Zr2TaRh (P4/mmm) was studied in PBEsol, where its resistivity times mean free path, ρλ (in the basal plane) equals 8.301 10⁻¹⁶ Ω m² and its resistivity times mean free path, ρλ (along c) equals 13.75 10⁻¹⁶ Ω m².
Within r2SCAN, tetragonal ZrTi₂Ru (P4mm, tetragonal) is found to have a resistivity times mean free path, ρλ (in the basal plane) of 8.092 10⁻¹⁶ Ω m² and a resistivity times mean free path, ρλ (along c) of 14.99 10⁻¹⁶ Ω m².